Computed values

r2SCAN + SOC run on Ba8Bi4OF2 (I4/mmm) (remark: The undoped crystal's own electrons and holes change the coefficient by 10 μV/K or more up to 10¹⁹ per cm³ at 300 K, up to 10¹⁹ at 600 K and up to 10²⁰ at 900 K, and the second set's often at heavier doping and lower temperature too. Those values hang on the gap, and on giving electrons and holes the same relaxation time. r2SCAN usually makes a gap too narrow. HSE06 gives these bands a gap of 0.38 eV) finished: intrinsic Seebeck coefficient at room temperature with DOS scattering = 94 μV/K, intrinsic Seebeck coefficient at 600 K with DOS scattering = 53 μV/K, intrinsic Seebeck coefficient at 900 K with DOS scattering = 25 μV/K
r2SCAN+U run on InV2O5 (Cmcm, orthorhombic) finished: 11 component of the elastic stiffness tensor in Voigt notation = 326 GPa, 12 component of the elastic stiffness tensor in Voigt notation = 151 GPa, 13 component of the elastic stiffness tensor in Voigt notation = 118 GPa, 22 component of the elastic stiffness tensor in Voigt notation = 267 GPa, 23 component of the elastic stiffness tensor in Voigt notation = 112 GPa, 33 component of the elastic stiffness tensor in Voigt notation = 239 GPa
DFT (r2SCAN) run on Nb3Cu2N (P4132, cubic) finished: N_4d(EF) of Nb in states/(eV·Nb atom) = 1.04, N_3d(EF) of Cu in states/(eV·Cu atom) = 0.22, N_2p(EF) of N in states/(eV·N atom) = 0.17
hybrid DFT (HSE06) run on amorphous O-Si-N (36.4 at.% Si and 18.2 at.% N, balance O), N-on-O antisite, mean of the individual site values (remark: this method failed its lab check in oxides; a learned potential made the glass; HSE06 spreads holes too much in silica; often metastable) finished: transition level ε(+/0) measured from the VBM = 0.30 eV, transition level ε(+/0) measured down from the CBM = 5.16 eV